Simulation summary

Compound; Symmetry; System; Functional; Density of states within about 0.4 eV of the Fermi level [states/eV per atom]
Ca2Pt3AlGe4; #115; neutral interstitial H (H_i), simulation box of 30 atoms; DFT (PBEsol); 0.369
V2Al3; C2/m; neutral Al vacancy (12-fold site), 30-atom cell; MS-B86bl; 0.590